Calculated properties

We ran r2SCAN+rVV10 on TaGe2 [#140] and found that its conventional cell volume (Z = 4) is 213.7 Å³ and its volume per atom is 17.81 Å³.
When defect chalcopyrite CdAl2Se4 is calculated with r2SCAN+rVV10, the conventional cell volume is 357.4 Å³ and the number of formula units Z is 2.
We ran r2SCAN meta-GGA on monoclinic AlNbO4 and found that its cell volume is 282.2 Å³ and its number of atoms in the cell is 24.
When Sc3MoIr2Si3 [Amm2] is calculated with r2SCAN meta-GGA, the unit cell volume (Z = 2) is 286.6 Å³.
When ZrTiMoPd [#99] is calculated with r2SCAN meta-GGA, the volume of the unit cell is 68.48 Å³ and the number of formula units Z is 1.
When gamma-InSe [#160] is calculated with PBE+D3(BJ), the cell volume V (hexagonal axes) is 351.9 Å³, the number of atoms in the cell is 12 and the volume per atom is 29.33 Å³.
When GaSn3 [Fm-3m] is calculated with DFT-LDA, the conventional cell volume (16 atoms) is 382.1 Å³.
When Pt3Rh [#221] is calculated with r2SCAN meta-GGA, the volume of the unit cell is 59.58 Å³ and the number of formula units Z is 1.
When CsK3F4 [#221] is calculated with PET-OMAD-S (machine-learned potential), the cell volume V is 169.5 Å³ and the number of formula units Z is 1.
When Zr3Si [#86] is calculated with r2SCAN+rVV10, the conventional cell volume is 656.6 Å³ and the number of atoms in the cell is 32.
When UCo2Si2 [#69] is calculated with MACE-MPA-0 (machine-learned potential), the unit cell volume (Z = 4) is 291.2 Å³.
We ran r2SCAN meta-GGA on NaFeSe2 [#33] and found that its volume of the conventional unit cell is 423.0 Å³ and its number of formula units Z is 4.